| crystal | symmetry | theory | result |
|---|---|---|---|
| Ni2CuIn | Pmmn | r²SCAN | Cu quadrupolar coupling magnitude 3.47 MHz; highest Cu NQR frequency 1.87 MHz; V_zz(In) -2.21 ×10²¹ V/m²; asymmetry parameter of the electric field gradient at In 0.47; In quadrupolar coupling magnitude 41.2 MHz; highest In NQR frequency 6.75 MHz |
| Gd3Ni6Al2 | Im-3m | r²SCAN | Ni quadrupolar coupling magnitude 10.6 MHz; highest Ni NQR frequency 5.41 MHz; V_zz(Al) 2.39 ×10²¹ V/m²; asymmetry parameter of the electric field gradient at Al 0.00; Al quadrupolar coupling magnitude 8.48 MHz; highest Al NQR frequency 2.54 MHz |
| Cs2HgO2 | I4/mmm | r2SCAN+rVV10 | O quadrupolar coupling magnitude 8.76 MHz; highest O NQR frequency 2.63 MHz |
| NaZn(OH)3 | P42bc | r²SCAN | Zn quadrupolar coupling magnitude 10.2 MHz; highest Zn NQR frequency 2.72 MHz |
| KLuMgTe3 | Cmcm | r2SCAN+rVV10 | Lu quadrupolar coupling magnitude 829 MHz; highest Lu NQR frequency 178 MHz; V_zz(Mg) -0.75 ×10²¹ V/m²; asymmetry parameter of the electric field gradient at Mg 0.46; Mg quadrupolar coupling magnitude 3.60 MHz; highest Mg NQR frequency 1.04 MHz |
| Ta2PdPt9 | P4/mmm | r²SCAN | Pd quadrupolar coupling magnitude 43.5 MHz; highest Pd NQR frequency 13.0 MHz |
| C2H9Cl2NNiO4 | P21 | r2SCAN+U+rVV10 | Ni quadrupolar coupling magnitude 12.9 MHz; highest Ni NQR frequency 6.45 MHz |
| Fe(CF3SO3)2·6H2O | P-1 | r2SCAN+U+rVV10 | S quadrupolar coupling magnitude 0.696 MHz; highest S NQR frequency 0.363 MHz |
| KNaMnSe3 | P-1 | r2SCAN+rVV10 | Na quadrupolar coupling magnitude 1.57 MHz; highest Na NQR frequency 0.870 MHz; V_zz(Mn) 1.77 ×10²¹ V/m²; asymmetry parameter of the electric field gradient at Mn 0.53; Mn quadrupolar coupling magnitude 14.1 MHz; highest Mn NQR frequency 4.04 MHz |
| La2Cu2Zn | Cmmm | r²SCAN | Cu quadrupolar coupling magnitude 29.3 MHz; highest Cu NQR frequency 15.0 MHz; V_zz(Zn) -3.00 ×10²¹ V/m²; asymmetry parameter of the electric field gradient at Zn 0.40; Zn quadrupolar coupling magnitude 8.84 MHz; highest Zn NQR frequency 2.58 MHz |
| BaAlSbS4 | P21/m | r2SCAN+rVV10 | Al quadrupolar coupling magnitude 5.86 MHz; highest Al NQR frequency 1.74 MHz; V_zz(Sb) -21.5 ×10²¹ V/m²; asymmetry parameter of the electric field gradient at Sb 0.32; Sb quadrupolar coupling magnitude 283 MHz; highest Sb NQR frequency 83.2 MHz |
| Sc3PtAl3Ge2 | P-62m | r²SCAN | Al quadrupolar coupling magnitude 6.23 MHz; highest Al NQR frequency 1.79 MHz; V_zz(Ge) -6.85 ×10²¹ V/m²; asymmetry parameter of the electric field gradient at Ge 0.00; Ge quadrupolar coupling magnitude 32.5 MHz; highest Ge NQR frequency 5.41 MHz |
| MgHfP2 | R-3m | r²SCAN | Hf quadrupolar coupling magnitude 272 MHz; highest Hf NQR frequency 58.4 MHz; V_zz(P) -0.26 ×10²¹ V/m²; asymmetry parameter of the electric field gradient at P 0.00 |
| Ta2CuZn3 | P63/mmc | r²SCAN | Cu quadrupolar coupling magnitude 15.2 MHz; highest Cu NQR frequency 7.62 MHz; V_zz(Zn) 4.38 ×10²¹ V/m²; asymmetry parameter of the electric field gradient at Zn 0.01; Zn quadrupolar coupling magnitude 12.9 MHz; highest Zn NQR frequency 3.87 MHz |
| CaZrSe3 | Pnma | r2SCAN+rVV10 | Zr quadrupolar coupling magnitude 15.0 MHz; highest Zr NQR frequency 4.03 MHz |
| Nb3AuGa | P213 | r²SCAN | Ga quadrupolar coupling magnitude 15.7 MHz; highest Ga NQR frequency 7.85 MHz |
| SrEuTiO4 | I4mm | r²SCAN | Eu quadrupolar coupling magnitude 241 MHz; highest Eu NQR frequency 72.2 MHz; V_zz(Ti) 1.46 ×10²¹ V/m²; asymmetry parameter of the electric field gradient at Ti 0.00; Ti quadrupolar coupling magnitude 8.75 MHz; highest Ti NQR frequency 1.87 MHz |
| ZrNiIrZn | I-4m2 | r²SCAN | Ni quadrupolar coupling magnitude 3.10 MHz; highest Ni NQR frequency 1.55 MHz; V_zz(Zn) -0.63 ×10²¹ V/m²; asymmetry parameter of the electric field gradient at Zn 0.00; Zn quadrupolar coupling magnitude 1.87 MHz; highest Zn NQR frequency 0.560 MHz |
| La2MnIr3Ge4 | P-4m2 | r²SCAN | Mn quadrupolar coupling magnitude 6.09 MHz; highest Mn NQR frequency 1.63 MHz |
| BaLaAg2 | P21/m | r²SCAN | La quadrupolar coupling magnitude 30.2 MHz; highest La NQR frequency 6.28 MHz |
| CaCrTi(PO4)3 | R3c | r2SCAN+U | Cr quadrupolar coupling magnitude 1.75 MHz; highest Cr NQR frequency 0.873 MHz; V_zz(Ti) -0.082 ×10²¹ V/m²; asymmetry parameter of the electric field gradient at Ti 0.00; Ti quadrupolar coupling magnitude 0.488 MHz; highest Ti NQR frequency 0.105 MHz |
| CuCrTaS4 | Imma | r²SCAN | Cr quadrupolar coupling magnitude 5.87 MHz; highest Cr NQR frequency 3.21 MHz; V_zz(Ta) -8.93 ×10²¹ V/m²; asymmetry parameter of the electric field gradient at Ta 0.62; Ta quadrupolar coupling magnitude 684 MHz; highest Ta NQR frequency 141 MHz |
| C8H8Cl4N4Zn | Cmcm | r2SCAN+rVV10 | N quadrupolar coupling magnitude 2.31 MHz; highest N NQR frequency 2.02 MHz |
| PbFeMo2O8 | C2/m | r2SCAN+U | Mo quadrupolar coupling magnitude 3.16 MHz; highest Mo NQR frequency 0.948 MHz |
| Hf2TiZn6 | P6/mmm | r²SCAN | Ti quadrupolar coupling magnitude 31.3 MHz; highest Ti NQR frequency 6.71 MHz; V_zz(Zn) 5.36 ×10²¹ V/m²; asymmetry parameter of the electric field gradient at Zn 0.42; Zn quadrupolar coupling magnitude 15.8 MHz; highest Zn NQR frequency 4.59 MHz |
| Rb2Cu2ThSe4 | C2/m | r2SCAN+rVV10 | Cu quadrupolar coupling magnitude 7.58 MHz; highest Cu NQR frequency 4.08 MHz; V_zz(Th) 10.2 ×10²¹ V/m²; asymmetry parameter of the electric field gradient at Th 0.38; Th quadrupolar coupling magnitude 764 MHz; highest Th NQR frequency 223 MHz |
| LaCuSn3 | Cmmm | r²SCAN | Cu quadrupolar coupling magnitude 3.71 MHz; highest Cu NQR frequency 1.99 MHz |
| LaRu2B6 | Immm | r²SCAN | Ru quadrupolar coupling magnitude 43.2 MHz; highest Ru NQR frequency 11.6 MHz |
| Be(IO3)2 | C2/c | r2SCAN+rVV10 | I quadrupolar coupling magnitude 985 MHz; highest I NQR frequency 295 MHz |
| MgIr2Ga | P4/mmm | r²SCAN | Ga quadrupolar coupling magnitude 7.09 MHz; highest Ga NQR frequency 3.55 MHz |
| Sc2HfNi4Ge2Si2 | Immm | r²SCAN | Hf quadrupolar coupling magnitude 237 MHz; highest Hf NQR frequency 49.6 MHz; V_zz(Ni) -2.55 ×10²¹ V/m²; asymmetry parameter of the electric field gradient at Ni 0.49; Ni quadrupolar coupling magnitude 10.0 MHz; highest Ni NQR frequency 5.20 MHz |
| MnInCrO4 | Imma | r2SCAN+U | In quadrupolar coupling magnitude 120 MHz; highest In NQR frequency 19.0 MHz; V_zz(Cr) 1.22 ×10²¹ V/m²; asymmetry parameter of the electric field gradient at Cr 0.73; Cr quadrupolar coupling magnitude 4.42 MHz; highest Cr NQR frequency 2.40 MHz |